Simulation summary

Task: estimate the r2SCAN+U result for Ba2NdMoO6 in P-1.
Answer: largest local spin moment inside an atomic sphere, neglecting 4f moments 0.52 μ_B